Simulation summary

r²SCAN predicts that Ti3Ir on amorphous HfO2 (remark: a learned potential made the glass) has a work function of the separated electrode of 3.526 eV and a W_sep (unrelaxed) of 3.642 J/m². HSE06 + SOC gives mobile electrons in TlC₃H₂S (P1̄, No. 2) a peak τ-scaled power factor σS²/τ at 300 K of 11 ×10¹⁰ W/(m K² s), a peak τ-scaled power factor σS²/τ at 600 K of 26 ×10¹⁰ W/(m K² s) and a peak τ-scaled power factor σS²/τ at 900 K of 38 ×10¹⁰ W/(m K² s). r2SCAN+D3(BJ) predicts that a two-dimensional crystal of PoHgSe₂ (C2/m, No. 12) (2-layer stack) has a CBM depth below vacuum of 4.07 eV. r²SCAN predicts that SrThV₂O₈ (Pc, No. 7) has a density of 5.47 g/cm^3, an E_compound − E_competing phases of 21 meV atom⁻¹ and a cohesive energy per atom of 6.52 eV atom⁻¹. HSE06 + SOC predicts that MgSb₂Te₄ (R3̄m, No. 166) has an intrinsic thermopower at 300 K of -322 μV K⁻¹, an intrinsic thermopower at 600 K of -191 μV K⁻¹ and an intrinsic thermopower at 900 K of -176 μV K⁻¹. TM gives LiLuS₂ (R3̄m, No. 166) a mh* (harmonic average over directions) of 0.862 m_0. PBEsol+DMFT gives NiBi₂ (C2/m, No. 12) (+0.8% uniaxial strain parallel to [001]) a largest persistent d-electron local moment in the paramagnet of 0.037 μ_B, a maximum short-time (τ = 0) d-shell moment of 0.961 μ_B and a m*/m_band of 1.150. revPBE+D3 gives Ba₄Ru₃O₁₀ (Cmce, No. 64) a polycrystalline shear modulus G of 43.1 GPa, a tensile modulus (isotropic) of 113 GPa, a Poisson coefficient ν in the isotropic approximation of 0.313, an elastic stiffness coefficient c11 of 166 GPa, an elastic stiffness coefficient c12 of 71.2 GPa and an elastic stiffness coefficient c13 of 63.3 GPa. r²SCAN predicts that Sc₂Pd₅Au (Pbam, No. 55) has a CIELAB lightness L* of 83, a colour parameter a* of -2, a colour coordinate b* of -7 and a chroma in the CIE L*a*b* colour space of 7. HSE06 gives Ca4Y3ScTe8 (R-3m) a largest magnitude of the magnetisation integrated over one Sc-centred atomic sphere of 0.31 μ_B. r²SCAN gives YPdSi₂ (Pnma, No. 62) a 400–700 nm absorption cross section per volume of a sphere in water in the small-particle limit of 14 μm²/μm³ and a 700–1350 nm absorption cross section per volume of a sphere in water in the small-particle limit of 4.9 μm²/μm³. HSE06 predicts that CuInTeS (Cc, No. 9) has a net spin moment of 0.00 μB/atom. LDA predicts that LiAgLuBiTe₄ (P2/m, No. 10) (remark: doubtful: it includes the strain energy of another functional's geometry) has a formation energy referenced to the P2/m phases of Li₂LuBiTe₄ and Ag₂LuBiTe₄ of -15.78 meV atom⁻¹. HSE06 predicts that Zn₄GeTe₅ (Imm2, No. 44) has a computed Eg^dir of 1.87 eV. HSE06 gives ScTi₂Zn₆ (P6/mmm, No. 191) a near-Fermi-level density of states (DOS, window half-width ≈ 0.2 eV) of 0.503 states/eV per atom. r²SCAN gives SrCaMgPBi (Cmc2₁, No. 36) an average electron effective mass of 0.34 m_0. r2SCAN+rVV10 gives PaSn (Fm3̄m, No. 225) (nonmagnetic calculation) a formation enthalpy of -0.04 eV atom⁻¹. r²SCAN gives CaY₅N₆ (C2/m, No. 12) a Ca 3d partial density of states at the Fermi level per eV per Ca atom of 0.13, an Y 4d partial density of states at the Fermi level per eV per Y atom of 0.093 and a N 2p partial density of states at the Fermi level per eV per N atom of 0.90. r2SCAN+U predicts that TlUF5 (P21/c) has a m*_DOS (electrons) of 15 m_0, a conduction-band effective DOS at 300 K of 1.5e+21 cm^-3, an E(next same-spin CB) − E(lowest CB) of 0.00 eV, a spin splitting between the conduction band edges of 0.93 eV, an effective mass of holes of 24 m_0 and a m*_DOS,h of 11 m_0. r²SCAN gives CuZn₃Ga₂ (P4/mmm, No. 123) an rms electron velocity at the Fermi level of 14.03 10⁵ m/s. r²SCAN gives Sr₂Pd₄Zn₃Sn (P4̄m2, No. 115) an avg. Bader charge (Sr) of 1.42 e, an avg. Bader charge (Pd) of -0.86 e, an avg. Bader charge (Zn) of 0.12 e and an avg. Bader charge (Sn) of 0.22 e. r²SCAN predicts that ScTaNb₄ (P1̄, No. 2) has a C44 of 37.8 GPa, a C55 of 27.0 GPa, a C66 of 28.0 GPa, a C14 of 10.4 GPa, a C15 of -5.2 GPa and a C16 of 1.6 GPa. r²SCAN gives Ba₅Cu₂Ga (I4/mcm, No. 140) a magnetic polarization J of 0.004 T and a DOS spin polarization at EF of 8 %. AM05 gives PbHg₄S₅ (I4̄m2, No. 119) a mh* (harmonic average over directions) of 0.200 m_0.